{"compound": "BiY2", "space_group": "P4/nmm", "method": "r²SCAN+rVV10", "electrons per atom (filled shells, Y 4d)": 2.1, "band centre from the Fermi level (filled shells, Y 4d) [eV]": -1.68, "electrons per atom (filled shells, Bi 6s)": 1.6, "band centre from the Fermi level (filled shells, Bi 6s) [eV]": -11.48, "electrons per atom (filled shells, Bi 6p)": 3.8, "band centre from the Fermi level (filled shells, Bi 6p) [eV]": -3.13}
{"compound": "MgSrSi2P4", "space_group": "I-4", "method": "r2SCAN", "electrons per atom (filled shells, Si 3p)": 2.5, "electrons per atom (filled shells, P 3p)": 4.2, "band centre from the valence band top (filled shells, P 3p) [eV]": -2.43}
{"compound": "Ba3InGe", "space_group": "C2/m", "method": "r2SCAN", "electrons per atom (filled shells, Ge 4s)": 1.7, "band centre from the valence band top (filled shells, Ge 4s) [eV]": -7.51, "electrons per atom (filled shells, Ge 4p)": 3.9, "band centre from the valence band top (filled shells, Ge 4p) [eV]": -1.36}
{"compound": "Au4Y3Si4", "space_group": "Immm", "method": "r2SCAN", "electrons per atom (filled shells, Y 4d)": 2.2, "band centre from the Fermi level (filled shells, Y 4d) [eV]": -3.03, "electrons per atom (filled shells, Au 5d)": 9.6, "band centre from the Fermi level (filled shells, Au 5d) [eV]": -5.71, "electrons per atom (filled shells, Si 3p)": 3.2, "band centre from the Fermi level (filled shells, Si 3p) [eV]": -3.62}
{"compound": "Sc4AsSe2S", "space_group": "P2/m", "method": "r2SCAN", "electrons per atom (filled shells, Se 4p)": 4.8, "band centre from the Fermi level (filled shells, Se 4p) [eV]": -4.89, "electrons per atom (filled shells, S 3p)": 4.8, "band centre from the Fermi level (filled shells, S 3p) [eV]": -5.72}
{"compound": "Ag8OF6", "space_group": "R-3", "method": "r2SCAN", "electrons per atom (filled shells, Ag 4d)": 9.8, "band centre from the Fermi level (filled shells, Ag 4d) [eV]": -2.45, "electrons per atom (filled shells, O 2p)": 5.0, "band centre from the Fermi level (filled shells, O 2p) [eV]": -3.67, "electrons per atom (filled shells, F 2p)": 5.7, "band centre from the Fermi level (filled shells, F 2p) [eV]": -4.16}
{"compound": "AlAuCa2", "space_group": "P21/m", "method": "r2SCAN", "electrons per atom (filled shells, Au 5d)": 9.8, "band centre from the Fermi level (filled shells, Au 5d) [eV]": -5.03, "electrons per atom (filled shells, Al 3p)": 3.1, "band centre from the Fermi level (filled shells, Al 3p) [eV]": -1.72}
{"compound": "CaSi3", "space_group": "I4/mmm", "method": "r2SCAN", "electrons per atom (filled shells, Si 3p)": 3.0, "band centre from the Fermi level (filled shells, Si 3p) [eV]": -3.72}
{"compound": "K6Be4O19C6", "space_group": "R-3", "method": "r2SCAN", "electrons per atom (filled shells, K 3p)": 6.0, "band centre from the valence band top (filled shells, K 3p) [eV]": -11.34, "electrons per atom (filled shells, C 2p)": 1.4, "band centre from the valence band top (filled shells, C 2p) [eV]": -5.55, "electrons per atom (filled shells, O 2p)": 4.8, "band centre from the valence band top (filled shells, O 2p) [eV]": -2.79}
{"compound": "CaBa2Si2O6", "space_group": "R-3m", "method": "r2SCAN", "electrons per atom (filled shells, Ba 5p)": 5.9, "band centre from the valence band top (filled shells, Ba 5p) [eV]": -12.49, "electrons per atom (filled shells, Si 3p)": 1.3, "band centre from the valence band top (filled shells, Si 3p) [eV]": -4.05, "electrons per atom (filled shells, O 2p)": 5.2, "band centre from the valence band top (filled shells, O 2p) [eV]": -3.09}
{"compound": "VThO4Br", "space_group": "C2/m", "method": "r2SCAN", "electrons per atom (filled shells, O 2p)": 4.7, "band centre from the valence band top (filled shells, O 2p) [eV]": -3.46, "electrons per atom (filled shells, Br 4p)": 5.3, "band centre from the valence band top (filled shells, Br 4p) [eV]": -1.34}
{"compound": "VZrCuS4", "space_group": "Imma", "method": "r2SCAN", "electrons per atom (filled shells, Cu 3d)": 9.6, "band centre from the Fermi level (filled shells, Cu 3d) [eV]": -2.13, "electrons per atom (filled shells, Zr 4d)": 2.6, "electrons per atom (filled shells, V 3d)": 3.7, "band centre from the Fermi level (filled shells, V 3d) [eV]": -1.81, "electrons per atom (filled shells, S 3p)": 4.7}
{"compound": "Sr2NiSe3O9", "space_group": "P-1", "method": "r²SCAN+U", "electrons per atom (filled shells, Ni 3d)": 8.2, "band centre from the valence band top (filled shells, Ni 3d) [eV]": -2.57, "electrons per atom (filled shells, Se 4p)": 2.1, "band centre from the valence band top (filled shells, Se 4p) [eV]": -4.96, "electrons per atom (filled shells, O 2p)": 5.0, "band centre from the valence band top (filled shells, O 2p) [eV]": -2.76}
{"compound": "Ga2Ru2CaB", "space_group": "P4/mmm", "method": "r2SCAN", "electrons per atom (filled shells, Ru 4d)": 7.4, "band centre from the Fermi level (filled shells, Ru 4d) [eV]": -2.57, "electrons per atom (filled shells, Ga 4s)": 1.2, "band centre from the Fermi level (filled shells, Ga 4s) [eV]": -6.85, "electrons per atom (filled shells, Ga 4p)": 2.2, "band centre from the Fermi level (filled shells, Ga 4p) [eV]": -2.95}
{"compound": "InF3", "space_group": "Cmcm", "method": "r2SCAN", "electrons per atom (filled shells, In 5s)": 0.4, "band centre from the valence band top (filled shells, In 5s) [eV]": -3.91, "electrons per atom (filled shells, In 5p)": 0.5, "band centre from the valence band top (filled shells, In 5p) [eV]": -2.03, "electrons per atom (filled shells, F 2p)": 5.6, "band centre from the valence band top (filled shells, F 2p) [eV]": -0.98}
{"compound": "ordered CaNi2As0.5P1.5", "space_group": "P-4m2", "method": "r2SCAN", "electrons per atom (filled shells, P 3p)": 4.1, "band centre from the Fermi level (filled shells, P 3p) [eV]": -4.25}